First-principles data

We ran r²SCAN+rVV10 on YMgInTe3 (space group No. 63) and found that its density of states effective mass for electrons is 2.3 m_e, its conduction-band effective DOS at 300 K is 8.6e+19 cm⁻³, its CB1–CB2 separation is 0.00 eV, its effective hole mass is 0.61 m_e, its hole DOS effective mass is 1.2 m_e and its effective valence band density of states (300 K) is 3.1e+19 cm⁻³.
When BeGa2Te4 (space group No. 82) is calculated with r²SCAN+rVV10, the density of states effective mass for electrons is 0.57 m_e, the conduction-band effective DOS at 300 K is 1.1e+19 cm⁻³, the CB1–CB2 separation is 0.09 eV, the effective hole mass is 0.44 m_e, the hole DOS effective mass is 1.2 m_e and the effective valence band density of states (300 K) is 3.5e+19 cm⁻³.